{"compound": "RbFr5F6", "space_group": "C2/m", "method": "r2SCAN", "effective mass of holes at an angle of 2° to [10−1] [m₀]": 1.5, "effective mass of holes at an angle of 2° to [101] [m₀]": 3.8, "hole effective mass along [010] [m₀]": 3.9}
{"compound": "MnLaRbS3", "space_group": "Cmcm", "method": "r2SCAN+rVV10", "effective mass of holes in the a direction [m₀]": 2.1, "hole effective mass along [010] [m₀]": 3.4, "c-axis hole effective mass [m₀]": 4.1}
{"compound": "ScTaS4", "space_group": "C2/m", "method": "r2SCAN+rVV10", "m* of holes at 3° from the normal to (100) [m₀]": 0.32, "hole effective mass along [010] [m₀]": 1.1, "hole effective mass at 3 degrees from the crystallographic c direction [m₀]": 1.7}
{"compound": "RuIn3Na4O8", "space_group": "R-3m", "method": "r2SCAN", "in-plane (ab) hole effective mass [m₀]": 3.3, "c-axis hole effective mass [m₀]": 29}
{"compound": "BaTi2O5", "space_group": "Pnma", "method": "r2SCAN", "hole effective mass along [010] [m₀]": 2.5, "effective mass of holes in the a direction [m₀]": 9.2, "c-axis hole effective mass [m₀]": 16}
{"compound": "PuYRb2S4", "space_group": "P2/m", "method": "r2SCAN+rVV10", "hole effective mass along [010] [m₀]": 0.56, "m* of holes at 6° from the a-axis [m₀]": 2.5, "m* of holes at 6° from the normal to (001) [m₀]": 14}
{"compound": "Na2MnAsO7C", "space_group": "P2_1/m", "method": "r2SCAN+U", "hole effective mass along [010] [m₀]": 1.8, "effective mass of holes in the a direction [m₀]": 21}
{"compound": "YP5O14", "space_group": "P1", "method": "r2SCAN", "m* of holes at 7° from the normal to (100) [m₀]": 16, "effective mass of holes at an angle of 9° to [01−1] [m₀]": 43}
{"compound": "Ta2Ba3S8", "space_group": "R-3m", "method": "r2SCAN+rVV10", "in-plane (ab) hole effective mass [m₀]": 0.59, "c-axis hole effective mass [m₀]": 44}
{"compound": "La4O4(PO4)Cl", "space_group": "Pmn21", "method": "r2SCAN", "c-axis hole effective mass [m₀]": 2.3, "hole effective mass along [010] [m₀]": 2.6, "effective mass of holes in the a direction [m₀]": 3.2}
{"compound": "ScCuBa2O4", "space_group": "P4/mmm", "method": "r2SCAN", "in-plane (ab) hole effective mass [m₀]": 5.3, "c-axis hole effective mass [m₀]": 2.7}
{"compound": "NbCu2CsTe4", "space_group": "Pna2_1", "method": "r2SCAN+rVV10", "effective mass of holes in the a direction [m₀]": 0.59, "c-axis hole effective mass [m₀]": 0.83, "hole effective mass along [010] [m₀]": 1.9}
{"compound": "C5H3Ag2N3O5", "space_group": "P2_1/c", "method": "r2SCAN+rVV10", "out-of-plane hole effective mass (⊥ ab) [m₀]": 6.9, "hole effective mass along [010] [m₀]": 7.5, "effective mass of holes in the a direction [m₀]": 12}
{"compound": "NbPuO6", "space_group": "R-3", "method": "r2SCAN", "in-plane (ab) hole effective mass [m₀]": 1.9, "c-axis hole effective mass [m₀]": 2.3}
{"compound": "C4H18Ca2Cl4O8", "space_group": "P2_1/c", "method": "r2SCAN+rVV10", "effective mass of holes in the a direction [m₀]": 4.0, "hole effective mass along [010] [m₀]": 7.3}
{"compound": "C17H17NO5", "space_group": "P-1", "method": "r2SCAN+rVV10", "effective mass of holes at an angle of 8° to [1−10] [m₀]": 43}
{"compound": "ZrNiF6", "space_group": "R-3", "method": "r2SCAN+U", "in-plane (ab) hole effective mass [m₀]": 23, "c-axis hole effective mass [m₀]": 12}
{"compound": "AlGaAsP", "space_group": "R3m", "method": "r2SCAN", "in-plane (ab) hole effective mass [m₀]": 0.37, "c-axis hole effective mass [m₀]": 0.91}
{"compound": "Ti3Ni3Te2O16", "space_group": "Cm", "method": "r2SCAN+U", "effective mass of holes in the a direction [m₀]": 2.3, "hole effective mass along [010] [m₀]": 3.2, "c-axis hole effective mass [m₀]": 24}
{"compound": "Ba4Ta2O9", "space_group": "C2/c", "method": "r2SCAN", "m* of holes at 2° from the normal to (100) [m₀]": 2.3, "hole effective mass along [010] [m₀]": 3.0, "hole effective mass at 2 degrees from the crystallographic c direction [m₀]": 12}
{"compound": "IrNiKBr6", "space_group": "P312", "method": "r2SCAN+U+rVV10", "in-plane (ab) hole effective mass [m₀]": 6.2, "c-axis hole effective mass [m₀]": 4.2}
{"compound": "LaCrSe3", "space_group": "Pnma", "method": "r2SCAN", "hole effective mass along [010] [m₀]": 0.31, "effective mass of holes in the a direction [m₀]": 0.37, "c-axis hole effective mass [m₀]": 1.6}
{"compound": "Ta2CaCs2O7", "space_group": "I4/mmm", "method": "r2SCAN", "in-plane (ab) hole effective mass [m₀]": 2.1}
{"compound": "PuK2Se3", "space_group": "C2/m", "method": "r2SCAN+rVV10", "hole effective mass along [010] [m₀]": 2.5, "effective mass of holes in the a direction [m₀]": 8.0}
{"compound": "MgMo2O7", "space_group": "P21", "method": "r2SCAN", "hole effective mass along [010] [m₀]": 27, "hole effective mass perpendicular to the bc plane [m₀]": 44}
{"compound": "In2BePo4", "space_group": "I-4", "method": "r2SCAN+rVV10", "in-plane (ab) hole effective mass [m₀]": 0.36, "c-axis hole effective mass [m₀]": 0.46}
{"compound": "AlCsP2Se6S", "space_group": "C2", "method": "r2SCAN+rVV10", "hole effective mass along [010] [m₀]": 0.65, "effective mass of holes at an angle of 11° to [101] [m₀]": 1.1, "hole effective mass at 21 degrees from the crystallographic c direction [m₀]": 7.2}
{"compound": "Ga2MgTe4", "space_group": "I-42m", "method": "r2SCAN+rVV10", "in-plane (ab) hole effective mass [m₀]": 0.46, "c-axis hole effective mass [m₀]": 0.81}
{"compound": "RuCa2F8", "space_group": "C2/m", "method": "r2SCAN", "hole effective mass along [010] [m₀]": 39}
{"compound": "SnRb", "space_group": "I4_1/acd", "method": "r2SCAN", "in-plane (ab) hole effective mass [m₀]": 0.80, "c-axis hole effective mass [m₀]": 0.73}
{"compound": "CrRbP2Se3S4", "space_group": "C2", "method": "r2SCAN+rVV10", "hole effective mass along [010] [m₀]": 3.5, "effective mass of holes at an angle of 3° to [101] [m₀]": 6.6, "effective mass of holes at an angle of 20° to [10−1] [m₀]": 7.7}
{"compound": "Na2MgZnSb2", "space_group": "Ibam", "method": "r2SCAN+rVV10", "effective mass of holes in the a direction [m₀]": 0.28, "c-axis hole effective mass [m₀]": 0.29, "hole effective mass along [010] [m₀]": 1.4}